Simulation summary

Crystal	Space group	Functional	Result
tetragonal strontium palladium sulfide (SrPd2S3)	#92	DFT (r2SCAN)	average QTAIM atomic volume of Sr 21.4 Å³; average QTAIM atomic volume of Pd 20.4 Å³; average QTAIM atomic volume of S 25.4 Å³
Ta2Ni2Pt	P4/mbm	DFT (r2SCAN)	average QTAIM atomic volume of Ta 12.9 Å³; average QTAIM atomic volume of Ni 12.7 Å³; average QTAIM atomic volume of Pt 20.0 Å³
FePd2Au2	I4/mmm	DFT (r2SCAN)	average QTAIM atomic volume of Fe 10.4 Å³; average QTAIM atomic volume of Pd 16.0 Å³; average QTAIM atomic volume of Au 17.7 Å³
Hf2CoRh	Fm-3m	DFT (r2SCAN)	average QTAIM atomic volume of Hf 13.7 Å³; average QTAIM atomic volume of Co 16.8 Å³; average QTAIM atomic volume of Rh 22.5 Å³
monoclinic BiSb2Te6Tl3	#12	r²SCAN+rVV10	average QTAIM atomic volume of Tl 31.3 Å³; average QTAIM atomic volume of Bi 27.0 Å³; average QTAIM atomic volume of Sb 25.8 Å³; average QTAIM atomic volume of Te 38.8 Å³
cubic CsPbF3	Pm-3m	DFT (r2SCAN)	average QTAIM atomic volume of Cs 38.0 Å³; average QTAIM atomic volume of Pb 21.0 Å³; average QTAIM atomic volume of F 17.9 Å³
monoclinic CaFeAl11 intermetallic	#12	DFT (r2SCAN)	average QTAIM atomic volume of Ca 13.8 Å³; average QTAIM atomic volume of Fe 22.1 Å³; average QTAIM atomic volume of Al 16.5 Å³
TaNbMo6	Amm2	DFT (r2SCAN)	average QTAIM atomic volume of Ta 15.4 Å³; average QTAIM atomic volume of Nb 14.5 Å³; average QTAIM atomic volume of Mo 16.5 Å³
LaCeO2Se	P3m1	DFT (r2SCAN)	average QTAIM atomic volume of La 19.8 Å³; average QTAIM atomic volume of Ce 19.2 Å³; average QTAIM atomic volume of O 15.2 Å³; average QTAIM atomic volume of Se 32.4 Å³
triclinic C14H16Cl2GaNP2S2	#2	r²SCAN+rVV10	average QTAIM atomic volume of Cl 34.0 Å³
rhombohedral Fe6CoPt12 intermetallic	#148	DFT (r2SCAN)	average QTAIM atomic volume of Fe 9.9 Å³; average QTAIM atomic volume of Co 10.2 Å³; average QTAIM atomic volume of Pt 16.9 Å³
fcc indium	-	DFT (r2SCAN)	average QTAIM atomic volume of In 26.2 Å³